Simulation summary

crystal & space group & case & method & remark & ε(0) & measured \\
\hline
reedmergnerite (NaSi3BO8) & - & - & r2SCAN & - & 5.7 & - \\
palladium diphosphide (PdP2) & C2/c & - & r2SCAN & - & 19.8 & - \\
GaAl2PAs2 & P3m1 & - & PBEsol & - & 12.4 & - \\
Mg3Zn2O5 & I4/mmm & - & PBEsol & - & 14.6 & - \\
barium hydroxychloride (Ba(OH)Cl) & P63mc & - & r²SCAN+rVV10 & - & 6.7 & - \\
titanium dioxide (TiO2) & Fd-3m & under 1.5 GPa & PBE & - & 7.1 & TiO2 (phase not stated) at ambient pressure: static permittivity = 100 (same at 1 MHz) \\
Ba2CaF6 & P-62m & - & r2SCAN & - & 11.0 & - \\
Ba2SrF6 & Immm & - & HSE06 & - & 8.1 & - \\
zinc-blende boron phosphide & - & - & r2SCAN & - & 8.8 & static permittivity = 11 (zincblende, 300 K) \\
AcBiNb2O8 & C2 & - & r2SCAN & - & 49.5 & - \\
RbMgHF2 & P4/mmm & - & r²SCAN+rVV10 & - & 6.7 & - \\
half-Heusler TiNiGe & - & - & PBEsol & - & 27.8 & - \\
Al2PAs & P3m1 & biaxially strained by +2% in the (0001) plane, cell otherwise fixed & LDA & - & 11.3 & - \\
La3ONS2 & C2/m & - & r2SCAN & - & 17.8 & - \\
zinc-blende ZnSe & F-43m & -1% biaxial strain in the (001) plane & PBE & doubtful & 10.7 & unstrained ZnSe (F-43m): static permittivity = 9.1 (clamped) \\
Cs2GeF6 & Fm-3m & - & r2SCAN & - & 5.0 & - \\